At the PBEsol+DMFT at 600 K with a fixed double counting level, CaNi2Si (space group Pmma) (double counting: fixed, kelvin: 600) shows a magnetic-ion character at the poorer band edge in DMFT, set to 0 if gapless or if a wide band determines the gap of 0.0 %. According to PBEsol+DMFT at 600 K with a fixed double counting, DyMnC2 (space group #38) (double counting: fixed, kelvin: 600) (remark: 4f levels left out) has a magnetic-ion character at the poorer band edge in DMFT, set to 0 if gapless or if a wide band determines the gap of 0.0 %. According to PBEsol+DMFT at 600 K with a fixed double counting, NiV4S8 (space group #2) (double counting: fixed, kelvin: 600) has a magnetic-ion character at the poorer band edge in DMFT, set to 0 if gapless or if a wide band determines the gap of 0.0 %. According to PBEsol+DMFT at 600 K with U = 7.4 eV, tetragonal spinel MnV2O4 (space group #88) (u: 7.4, double counting: following, kelvin: 600) has a magnetic-ion character at the poorer band edge in DMFT, set to 0 if gapless or if a wide band determines the gap of 84 %. According to PBEsol+DMFT at 600 K with a fixed double counting, CsTi2AsTe2 (space group #123) (double counting: fixed, kelvin: 600) has a magnetic-ion character at the poorer band edge in DMFT, set to 0 if gapless or if a wide band determines the gap of 0.0 %. At the PBEsol+DMFT at 600 K with J = 1.15 eV and a fixed double counting level, ThCo5 (space group P6/mmm) (j: 1.15, double counting: fixed, kelvin: 600) shows a magnetic-ion character at the poorer band edge in DMFT, set to 0 if gapless or if a wide band determines the gap of 0.0 %. According to PBEsol+DMFT at 600 K with a fixed double counting, Fe7Ge (space group #229) (double counting: fixed, kelvin: 600) has a magnetic-ion character at the poorer band edge in DMFT, set to 0 if gapless or if a wide band determines the gap of 0.0 %. At the PBEsol+DMFT at 600 K level, MnB2O4 (space group #97) (double counting: following, kelvin: 600) shows a magnetic-ion character at the poorer band edge in DMFT, set to 0 if gapless or if a wide band determines the gap of 0.0 % and a DMFT average long-lived local moment per Mn atom of 4.9 Bohr magnetons. At the PBEsol+DMFT at 600 K with a fixed double counting level, YCoSn (space group #62) (double counting: fixed, kelvin: 600) shows a magnetic-ion character at the poorer band edge in DMFT, set to 0 if gapless or if a wide band determines the gap of 0.0 %. At the PBEsol+DMFT at 600 K level, Ac2CuO4 (space group #139) (double counting: following, kelvin: 600) shows a magnetic-ion character at the poorer band edge in DMFT, set to 0 if gapless or if a wide band determines the gap of 0.0 %. At the PBEsol+DMFT at 600 K level, Li2Mn3B2O7 (space group Cc) (double counting: following, kelvin: 600) shows a magnetic-ion character at the poorer band edge in DMFT, set to 0 if gapless or if a wide band determines the gap of 0.0 %. At the PBEsol+DMFT at 600 K level, CrB2O4 (space group P21/c) (double counting: following, kelvin: 600) shows a magnetic-ion character at the poorer band edge in DMFT, set to 0 if gapless or if a wide band determines the gap of 78 % and a DMFT average long-lived local moment per Cr atom of 3.9 Bohr magnetons. According to PBEsol+DMFT at 600 K with a fixed double counting, TlNiCoSe2 (space group I-4m2) (double counting: fixed, kelvin: 600) has a magnetic-ion character at the poorer band edge in DMFT, set to 0 if gapless or if a wide band determines the gap of 0.0 %. At the PBEsol+DMFT at 600 K with a fixed double counting level, Na2Ti2Sb2O (space group #139) shows a magnetic-ion character at the poorer band edge in DMFT, set to 0 if gapless or if a wide band determines the gap of 0.0 %. At the PBEsol+DMFT at 600 K level, MgCoB2O5 (space group #2) (double counting: following, kelvin: 600) shows a magnetic-ion character at the poorer band edge in DMFT, set to 0 if gapless or if a wide band determines the gap of 77 % and a DMFT average long-lived local moment per Co atom of 2.9 Bohr magnetons. At the PBEsol+DMFT at 600 K with U = 10 eV level, LaMnO3 (space group Pnma) (u: 10.0, double counting: following, kelvin: 600) shows a magnetic-ion character at the poorer band edge in DMFT, set to 0 if gapless or if a wide band determines the gap of 0.0 %. According to PBEsol+DMFT at 600 K with U = 12 eV, infinite-layer CaCuO2 (u: 12.0, double counting: following, kelvin: 600) has a magnetic-ion character at the poorer band edge in DMFT, set to 0 if gapless or if a wide band determines the gap of 0.0 %. According to PBEsol+DMFT at 600 K with a fixed double counting, LaCo2AsN (space group Cmcm) (double counting: fixed, kelvin: 600) has a magnetic-ion character at the poorer band edge in DMFT, set to 0 if gapless or if a wide band determines the gap of 0.0 %. According to PBEsol+DMFT at 600 K with a fixed double counting, ThMn2Si2 (space group #139) (double counting: fixed, kelvin: 600) has a magnetic-ion character at the poorer band edge in DMFT, set to 0 if gapless or if a wide band determines the gap of 0.0 %. At the PBEsol+DMFT at 600 K with a fixed double counting level, Fe9Co4Si3 (space group #225) (double counting: fixed, kelvin: 600) shows a magnetic-ion character at the poorer band edge in DMFT, set to 0 if gapless or if a wide band determines the gap of 0.0 %. According to PBEsol+DMFT at 600 K, SrMnHf2O6 (space group #26) (double counting: following, kelvin: 600) has a magnetic-ion character at the poorer band edge in DMFT, set to 0 if gapless or if a wide band determines the gap of 2 % and a DMFT average long-lived local moment per Mn atom of 4.9 Bohr magnetons. At the PBEsol+DMFT at 600 K level, wurtzite cobalt(II) oxide shows a magnetic-ion character at the poorer band edge in DMFT, set to 0 if gapless or if a wide band determines the gap of 0.0 % and a DMFT average long-lived local moment per Co atom of 2.9 Bohr magnetons. According to PBEsol+DMFT at 600 K with a fixed double counting, MnNiZn (space group #107) (double counting: fixed, kelvin: 600) has a magnetic-ion character at the poorer band edge in DMFT, set to 0 if gapless or if a wide band determines the gap of 0.0 %. At the PBEsol+DMFT at 600 K level, YPd2O4 (space group #88) shows a magnetic-ion character at the poorer band edge in DMFT, set to 0 if gapless or if a wide band determines the gap of 0.0 %. At the PBEsol+DMFT at 600 K with a fixed double counting level, Mn2Co3NiGe2 (space group Pn-3m) (double counting: fixed, kelvin: 600) shows a magnetic-ion character at the poorer band edge in DMFT, set to 0 if gapless or if a wide band determines the gap of 0.0 %. According to PBEsol+DMFT at 600 K, wurtzite manganese(II) oxide has a magnetic-ion character at the poorer band edge in DMFT, set to 0 if gapless or if a wide band determines the gap of 0.0 %. According to PBEsol+DMFT at 600 K with a fixed double counting, Co7Zn (space group #229) (double counting: fixed, kelvin: 600) has a magnetic-ion character at the poorer band edge in DMFT, set to 0 if gapless or if a wide band determines the gap of 0.0 % and a DMFT average long-lived local moment per Co atom of 1.1 Bohr magnetons. According to PBEsol+DMFT at 600 K with a fixed double counting, VTeSe (space group P21/m) (double counting: fixed, kelvin: 600) has a magnetic-ion character at the poorer band edge in DMFT, set to 0 if gapless or if a wide band determines the gap of 0.0 %. At the PBEsol+DMFT at 600 K level, Na2MnO2 (space group Immm) (double counting: following, kelvin: 600) shows a magnetic-ion character at the poorer band edge in DMFT, set to 0 if gapless or if a wide band determines the gap of 0.0 %. According to PBEsol+DMFT at 600 K, Na3Fe2N4 (space group #2) has a magnetic-ion character at the poorer band edge in DMFT, set to 0 if gapless or if a wide band determines the gap of 0.0 % and a DMFT average long-lived local moment per Fe atom of 0.7 Bohr magnetons. According to PBEsol+DMFT at 600 K with a fixed double counting, ThCoH4 (space group #11) has a magnetic-ion character at the poorer band edge in DMFT, set to 0 if gapless or if a wide band determines the gap of 0.0 %. According to PBEsol+DMFT at 600 K with a fixed double counting, C14 HfFe2 (space group #194) (double counting: fixed, kelvin: 600) has a magnetic-ion character at the poorer band edge in DMFT, set to 0 if gapless or if a wide band determines the gap of 0.0 %.